{"formula": "monoclinic calcium scandium sulfide CaSc2S4", "sg": "C2/m, #12", "xc": "r2SCAN", "magnetic moment per formula unit [μB]": 0.00}
{"formula": "orthorhombic ZrScAsTe3", "sg": "Pmmm, #47", "xc": "r2SCAN", "magnetic moment per formula unit [μB]": 0.00}
{"formula": "orthorhombic MnNaO2", "xc": "r2SCAN", "magnetic moment per formula unit [μB]": 0.00}
{"formula": "monoclinic uranium titanium oxide UTiO5", "sg": "C2/c, #15", "xc": "r2SCAN+rVV10", "net moment [μB/formula unit]": 0.00}